Computed values

compound; symmetry; system; method; result; observed
nickeline (NiAs); P63/mmc; -; DFT (LDA); "N(E) within ~0.2 eV of EF 0.538 states/eV per atom; mean magnitude of the group velocity on the Fermi surface 5.922 10⁵ m/s"; -
InMgBi; #129; -; MS2; volume per atom 28 Å³/atom; -
SrCoPH; #129; -; PBEsol+DMFT at 600 K with a fixed double counting, paramagnetic; "paramagnetic DMFT band gap 0.0 eV; mass renormalisation factor within DMFT 1.5; linear specific-heat coefficient γ (DMFT, per f.u.) 9.0 mJ/(mol K²); largest DMFT instantaneous local moment m_inst along the spin quantisation axis 1.41 Bohr magnetons; maximum single-axis long-lived local moment of the paramagnetic phase from DMFT 0.3 Bohr magnetons"; -
AlBP2; #115; (110) in-plane biaxial strain of -2.25%, no out-of-plane cell relaxation; PBE0@PBE; calculated Eg 1.7 eV; -
CsCaBi; P63/mmc; -; r²SCAN+rVV10; "ρ 4.55 g/cc; cohesive energy per atom 2.54 eV per atom"; -
Na2FeO3; #36; -; DFT-r2SCAN; "maximum altermagnetic spin splitting 0.11 eV; average AM spin splitting 0.018 eV; E(lowest non-altermagnetic order) − E(lowest altermagnetic order) 1.9 meV per magnetic atom"; -
TlI3; #12; -; an optimally tuned hybrid (PBE-based); "tuned fraction of short-range exact exchange 37.4 %; spatial spread of the Wannier orbital on which the hybrid functional is tuned 2.59 Å²"; -
(001)-oriented Sr2CuO4 surface; #139; 18.1 Å thin film; DFT-r2SCAN; vacuum work function 3.9 eV; -
Cs2TeI4; #123; start: r²SCAN; GW (G0W0@r²SCAN); calculated Eg 2.9 eV; -
ScOsGa2; P4/mmm; -; DFT-r2SCAN; "ρ 9.62 g/cc; cohesive energy per atom 4.76 eV per atom; total DOS at the Fermi energy 0.44 per eV per atom"; -
Au5Cd; P3112; no spin; DFT-r2SCAN; "ρ 17.00 g/cc; cohesive energy per atom 3.13 eV per atom; total DOS at the Fermi energy 0.269 per eV per atom"; -
MnO; #119; -; DFT-r2SCAN; "highest magnetic moment on any atom 3.86 Bohr magnetons; spontaneous magnetization 0.00 T; magnetic energy difference ΔE = E_other − EFM (lowest-energy other order) -277 meV per magnetic atom"; MnO (Fm-3m): ordered moment = 5 μB (for Mn, neutron diffraction)